| Compound | Symmetry | Functional | Total spin moment [μB per formula unit] |
|---|---|---|---|
| La2GeS | I41/amd, tetragonal | r²SCAN | 0.00 |